First-principles data

crystal, symmetry, system, method, remark, result, experimental value
rock-salt ZrC, Fm-3m, "(111) surface, ending in half a plane of Zr over C", r2SCAN, -, work function 2.5 eV, ZrC (Fm-3m): work function 3.8 eV
Al11NbCa, C2/m, -, r2SCAN, -, colour CIELAB (L*) 87; colour CIELAB (a*) 0.00; colour CIELAB (b*) 1; colour CIELAB (C*) 1, -
MoPt3, Pmmm, -, PBEsol, -, volume 15 Å³ per atom, -
ML ZrNCl in contact with Ni (110), -, -, r2SCAN+rVV10 with HSE06 band edges, "this method failed a lab check: a barrier's change between two contacts, against spectra", electron barrier 0.001 eV; hole barrier 2.881 eV, -
CdCu2O4, I4_1/amd, -, r2SCAN, -, field gradient Vzz (O) -9.02 ×10²¹ V/m²; field gradient's asymmetry (O) 0.03; quadrupole coupling size (O) 5.58 MHz; highest NQR line (O) 1.67 MHz, -
film of Zr3Cu4Si2 on AlGaN2 (0001), -, -, r2SCAN with HSE06 band edges, this method failed its lab check, electron barrier 2.21 eV; hole barrier 1.97 eV, -
Rb2PbCd2Te4, C2/m, -, r2SCAN+rVV10, -, volume 36 Å³ per atom, -
fluorite CaF2, -, F self-interstitial (F_{i}), r2SCAN with HSE06 band edges, -, transition level above valence band (+1/0) 0.81 eV; transition level below conduction band (+1/0) 8.64 eV; transition level above valence band (0/-1) 2.04 eV; transition level below conduction band (0/-1) 7.41 eV, -
orthorhombic PbSrO3, Pnma, -, r2SCAN, without LO-TO splitting, highest zone-center phonon 598 cm⁻¹, -
ZnCo2F6, P-31m, -, r2SCAN+U, -, mean on site force constant (Zn) 151 N/m; mean on site force constant (Co) 216 N/m; mean on site force constant (F) 113 N/m, -
Bi3In2Cs3, Cmcm, -, r2SCAN+rVV10, -, mean Bader charge (Cs) 0.67 e; mean Bader charge (In) 0.22 e; mean Bader charge (Bi) -0.82 e, -
Cu2HgTiS2Se2, Fmm2, -, B3PW91, -, calculated smallest direct gap 1.575 eV, -